Computed values

* Ba2LaRu0.25Bi0.75O6 [P-1], random alloy: DFT-r2SCAN average first-neighbour Ru–O interatomic distance 1.98 angstrom, average first-neighbour Bi–O interatomic distance 2.11 angstrom
* triclinic MnSb2F12 [P-1]: DFT-HSE06 size of the largest magnetic moment inside any manganese atomic sphere 4.29 μ_B
* trigonal NiCuAs2 [P-3m1]: PET-OMat-S (machine-learned potential) formation energy from the elements -0.14 eV per atom
* low carnegieite (NaAlSiO4), fluorine incorporated on the oxygen sublattice (F_{O}), site 4a at -0.01 0.62 0.71: r2SCAN with HSE06 band edges (remark: further charges may be stable) trap level E_t − E_v (+/-) 5.06 eV, trap depth E_c − E_t (+/-) 1.46 eV
* rhombohedral CoIrGeSi3 [R3m]: MACE-MPA-0 (machine-learned potential) volume per atom 14.8 Å3/atom
* rhombohedral La2SeF2Cl2 [R-3m]: PET-MAD-S 1.6+D3(BJ) (machine-learned potential) formation energy from the elements -3.40 eV per atom
* tetragonal La8Bi5Se [I-4]: r2SCAN+rVV10 Fermi-level DOS projected onto La 5d orbitals (per eV per La atom) 1.36, Fermi-level DOS projected onto La 4f orbitals (per eV per La atom) 0.12, Fermi-level DOS projected onto Bi 6s orbitals (per eV per Bi atom) 0.008, Fermi-level DOS projected onto Bi 6p orbitals (per eV per Bi atom) 0.14, Fermi-level DOS projected onto Se 4p orbitals (per eV per Se atom) 0.076
* rhombohedral KNbO3 [R3m]: DFT-PBEsol average electron effective mass 0.67 m0
* cubic Na4Ga3Ge3O12Br [P-43n]: DFT-r2SCAN ⟨q_Bader⟩(Na) 0.89 e, ⟨q_Bader⟩(Ga) 1.98 e, ⟨q_Bader⟩(Ge) 2.49 e, ⟨q_Bader⟩(O) -1.34 e, ⟨q_Bader⟩(Br) -0.86 e
* TiOCl [Pmmn]: r2SCAN+U+rVV10 Neel temperature 13 K, magnetic transition temperature from mean-field theory (MFT) 70 K, θ_CW -54 K
* hexagonal ZrAgGa [P-62m]: DFT-r2SCAN G 62.7 GPa, Young's modulus 161 GPa, Poisson's ratio ν 0.28, volumetric mass density 8.17 g/cm³, K 124 GPa, A_U 0.85
* UCo2P2 [P4/nmm], (100) surface, ending in UCo2P2 over UCo2P2: DFT-r2SCAN magnetization integrated within the sphere around each topmost U atom 2.32 μ_B
* orthorhombic ZrTiAs2Te2 [Imm2]: DFT-PBEsol electronic DOS in a window of about ±0.4 eV centered on the Fermi energy 0.214 states/eV per atom
* rhombohedral SrSiO3 [R-3]: HLE17 calculated E_g^dir 6.594 eV
* tetragonal Y4Mg3Ru [P4/mmm]: DFT-r2SCAN ε_2^inter(0.5 eV) 64, ε_2^inter(0.75 eV) 39, ε_2^inter(1 eV) 28, ε_2^inter(1.25 eV) 21, ε_2^inter(1.5 eV) 18, ε_2^inter(2 eV) 15
* Ti5Pd5Cu2 [C2/m]: DFT-r2SCAN ⟨q_Bader⟩(Ti) 1.17 e, ⟨q_Bader⟩(Pd) -1.03 e, ⟨q_Bader⟩(Cu) -0.35 e
* Cu6HfTaTe7I [Cm]: r2SCAN+rVV10 G 23 GPa, Young's modulus 56 GPa
* monoclinic MgCr2Pd8 [C2/m]: DFT-r2SCAN G 60.7 GPa, Young's modulus 161 GPa, Poisson's ratio ν 0.33, volumetric mass density 9.93 g/cm³, K 155 GPa, A_U 0.91
* hexagonal Li3Sr2C6O6N6F [P63/m], at 600 K: DFT-r2SCAN a-axis lattice thermal conductivity 1.4 W m-1 K-1, phonon thermal conductivity along b 1.4 W m-1 K-1, c-axis phonon thermal conductivity k_ph 1.2 W m-1 K-1
* monoclinic Hf2CuAl3 [Cm]: DFT-r2SCAN V_zz at the Cu nucleus 1.09 ×10²¹ V/m², Cu-site field-gradient asymmetry parameter 0.88, absolute value of eQV_zz/h at the copper nucleus 5.78 MHz, highest nuclear quadrupole resonance frequency of copper 3.24 MHz
* cubic perovskite SrFeO3 [Pm-3m]: DFT-r2SCAN reflectivity difference ΔR between polarisations at λ = 555 nm 0 points
* tetragonal Zr4RhIr [I422]: DFT-r2SCAN elastic stiffness constant C11 180 GPa, elastic stiffness constant C12 169 GPa, elastic stiffness constant C13 77.1 GPa, elastic stiffness constant C33 187 GPa, elastic stiffness constant C44 27.9 GPa, elastic stiffness constant C66 20.4 GPa
* BaMnTeO6 [P312], at 600 K: r2SCAN+U frequency at 50% cumulative lattice thermal conductivity 71 cm⁻¹, frequency at 90% cumulative lattice thermal conductivity 274 cm⁻¹
* Ti2NbPd [P4/mmm]: DFT-r2SCAN wavelength of the reflectance dip 420 nm, reflectance at the dip 49 %